First-principles data

With r²SCAN, we obtain for hexagonal PrAuSn intermetallic in P6₃mc a dip position in the reflection spectrum of 390 nm and a reflectance at the dip of 44 %.

With r²SCAN, we obtain for tetragonal Ti₂CrAu intermetallic in P4/mmm a dip position in the reflection spectrum of 620 nm and a reflectance at the dip of 50 %.

With r²SCAN, we obtain for hexagonal BaSrNi₄Si₂ (barium strontium nickel silicide) in P6̄m2 a dip position in the reflection spectrum of 580 nm and a reflectance at the dip of 43 %.

With r²SCAN, we obtain for Y2Ga6Al in P-3m1 a dip position in the reflection spectrum of 440 nm and a reflectance at the dip of 62 %.

Calculations on orthorhombic Sr₂Au₃Al intermetallic in Pmm2 with r²SCAN yield a dip position in the reflection spectrum of 570 nm and a reflectance at the dip of 46 %.

With r²SCAN, we obtain for hexagonal HoAgSn intermetallic in P6₃mc a dip position in the reflection spectrum of 400 nm and a reflectance at the dip of 44 %.

With r²SCAN, we obtain for tetragonal Sr₂MgPt₃Sn₄ intermetallic in P4̄m2 a dip position in the reflection spectrum of 440 nm and a reflectance at the dip of 32 %.

Calculations on tetragonal SrPdIn₃ intermetallic in I4mm with r²SCAN yield a dip position in the reflection spectrum of 490 nm and a reflectance at the dip of 47 %.